1. orthorhombic perovskite PbRuO3 (space group Pnma): r²SCAN Ru local moment 1.11 μB
2. a-Y2Zr2O7/Si3Ge: r²SCAN (remark: a learned potential made the glass; this method failed its lab check) density of the insulating layer 5.109 g/cc, optical dielectric constant of the insulator 4.062
3. ScWMo2 (space group Imm2): r²SCAN volume 16.7 Å^3/atom
4. IrSbP (space group P21/c): HSE06 computed band gap 1.46 eV
5. YbClF (space group P4/nmm), 600 K: r²SCAN lattice thermal conductivity 1.4 W/m-K, κ_lat without phonon-isotope scattering 1.4 W/m-K, lattice thermal conductivity at a crystallite size of 100 nm 1.2 W/m-K, phononic thermal diffusivity 0.58 mm²/s, C_V 2.37 MJ/(m³ K), anharmonic linewidth/frequency (heat-capacity-weighted, %) 7.7
6. BaLa5Ga3 (space group P21/c): r²SCAN highest magnetic moment on any atom 0.24 μB, magnetic polarization J 0.08 T, Fermi-level spin polarization magnitude 81 %, energy advantage of parallel spin alignment over the best alternative arrangement 8 meV per magnetic atom
7. C10H9Cl2NO3 (space group P-1): r2SCAN + SOC SOC-induced valence-band spin splitting 0.00 meV, valence-band linear Rashba/Dresselhaus spin-splitting coefficient 0.00 eV Å, CB spin splitting 0.00 meV, coefficient α of the linear-in-k spin splitting in the conduction band 0.00 eV Å
8. PbCuF4 (space group I4/mcm): r2SCAN+U convex hull distance ΔE_hull 7 meV per atom, crystallographic density D_x 6.53 g/cc, energy of formation including the spin-orbit interaction -2.166 eV per atom
9. Ruddlesden-Popper Sr3Mo2O7: r²SCAN area fraction of {001} facets in the Wulff shape 37.8 %
10. CrPt (space group P4/mmm), -3% uniaxial strain along [001]: PBEsol volume 13.3 Å^3/atom
11. UCo2Ge2 (space group C2/m): r²SCAN g(E_F) 0.71 per eV per atom
12. C26H30N2NiO4P2S4 (space group P-1): r2SCAN+rVV10 Ni quadrupolar coupling constant C_Q (absolute value) 13.3 MHz, max. NQR freq. (Ni) 6.90 MHz, V_zz at the P nucleus 4.89 ×10²¹ V/m², asymmetry parameter of the electric field gradient at P 0.51
13. Ru2NbAl (space group Fm-3m), (110) surface, ending in Ru2NbAl over Ru2NbAl: r²SCAN outward shift δz of outer Ru atoms with respect to mid-slab -0.13 Å, outward shift δz of outer Nb atoms with respect to mid-slab -0.02 Å, outward shift δz of outer Al atoms with respect to mid-slab 0.09 Å
14. Ni5SbTe2 (space group I4/mmm): PBEsol+DMFT long-time d-shell moment in the paramagnet (maximum over sites) 0.083 μB, largest instantaneous d-shell magnetic moment 0.985 μB, quasiparticle mass enhancement 1.371
15. Nd(SO4)(OH) (space group P21/c), N on O's site, site 4e at 0.2 0.07 0.95: r2SCAN with HSE06 band edges number of unpaired spins in charge state +3 0.00, number of unpaired spins in charge state +2 1, number of unpaired spins in charge state +1 0.00, number of unpaired spins in charge state 0 1, number of unpaired spins in charge state -1 0.00
16. ScSi4B18C (space group C2/m): r2SCAN + SOC (remark: The undoped crystal's own electrons and holes change the coefficient by 10 μV/K or more up to 10¹⁸ per cm³ at 900 K, and the second set's often at heavier doping and lower temperature too. Those values hang on the gap, and on giving electrons and holes the same relaxation time. r2SCAN usually makes a gap too narrow) intrinsic thermopower at 600 K 180 μV K⁻¹, intrinsic thermopower at 900 K 142 μV K⁻¹
17. NbRh6Ga5 (space group Immm): r²SCAN Rh–Ga nearest-neighbor distance 2.60 Å, Nb–Rh nearest-neighbor distance 2.65 Å
18. Cu15Si4(100)/LiO(10-12): r2SCAN+rVV10 with HSE06 band edges (remark: this method failed a lab check: a barrier's change between two metals on one substrate) n-type barrier height 1.85 eV, p-type barrier height 2.51 eV
19. amorphous Zn0.8Ga0.2O1.1 on GaN: r²SCAN (remark: a learned potential made the glass) density of the insulating layer 5.078 g/cc, optical dielectric constant of the insulator 3.863
20. Mg6Pd (space group Cmcm): r²SCAN modulus of elasticity in shear 27.0 GPa, Young's modulus 68.9 GPa, Poisson's ratio ν 0.27, crystallographic density D_x 2.89 g/cc, bulk modulus under hydrostatic loading 51.0 GPa, A_U 0.43
21. alpha-quartz SiO2, hydrogen incorporated on the oxygen sublattice: HSE06 (0/1+) CTL above the VBM 5.01 eV, donor ionization energy (0/1+) 2.80 eV, acceptor ionization energy (1−/0) 5.17 eV, (1−/0) CTL below the CBM 2.64 eV
22. Fe2Si (space group Cmcm): r²SCAN Fe-3d N(E_F) per eV per Fe atom 0.82, Si-3p N(E_F) per eV per Si atom 0.21
23. AgZn3Al (space group Cm): r²SCAN free-carrier plasma frequency 7.91 eV, RMS Fermi velocity 12.0 ×10⁵ m/s, ρ_0 × λ 10.0 ×10⁻¹⁶ Ω m², lowest free-carrier plasma energy 6.89 eV, ħω_p (max) 8.54 eV, ρλ product along the best axis 8.69 ×10⁻¹⁶ Ω m²
24. La2PdCuGe2 (space group P-6m2), at p = 3 GPa: r2SCAN+SOC volume 21.9 Å^3/atom
25. Sn2O(CN2) (space group Pccn), fluorine incorporated on the oxygen sublattice, Δμ from equilibrium with the host's decomposition products: r2SCAN with HSE06 band edges E_form at the VBM (q = -1) 3.23 eV
26. half-Heusler LiZnAs: r2SCAN + SOC intrinsic thermopower at 600 K -514 μV K⁻¹, intrinsic thermopower at 900 K -280 μV K⁻¹
27. VF4 (space group C2/m): r2SCAN+U+rVV10 avg. Bader vol. (V) 6.9 Å3, avg. Bader vol. (F) 13.6 Å3
28. Ag3AsS3 (space group R3c): HSE06 + SOC intrinsic a-axis conductivity normalised by the relaxation time τ at 900 K 6e-05 ×10¹⁸ per Ω m s, σ_c/τ (undoped, 900 K) 3.6e-05 ×10¹⁸ per Ω m s
29. CuMgRhO4 (space group Imma), 300 K: r²SCAN κ_L along a in a single 100 nm grain 8.4 W/m-K, lattice thermal conductivity along the b axis within a single 100 nm grain 12 W/m-K, intragranular κ_lat along the c axis (grain size 100 nm) 8.3 W/m-K
30. Fr2TlBr4 (space group I4/mmm): r2SCAN+rVV10 g(E_F) 0.13 per eV per atom
31. BaGeTeO6 (space group P-6c2), Te on Ge's site: HSE06 (remark: further charges may be stable) (1+/2+) CTL above the VBM 2.95 eV, (1+/2+) CTL below the CBM 2.00 eV, (0/1+) CTL above the VBM 3.02 eV, donor ionization energy (0/1+) 1.93 eV
32. LiPbP3O9 (space group P-1), at 300 K: r²SCAN median velocity of phonons carrying heat along the worst-conducting direction 1.3 km s⁻¹